CaSb$_2$P (P4mm)
functional: r2SCAN+rVV10
Re ε$_r$ at 633 nm wavelength: 4.7
imaginary part of the dielectric function at 633 nm: 7.0

FeCo$_4$ (R-3m)
functional: r²SCAN
Re ε$_r$ at 633 nm wavelength: -1.9
imaginary part of the dielectric function at 633 nm: 13